{"formula": "cubic Ru2V3ZrB", "sg": "Fd-3m, cubic", "xc": "DFT-PBE", "total magnetic moment per formula unit [μB]": 0.00}
{"formula": "orthorhombic Au2PdK2", "sg": "Cmce, orthorhombic", "xc": "optB86b-vdW", "total magnetic moment per formula unit [μB]": 0.00}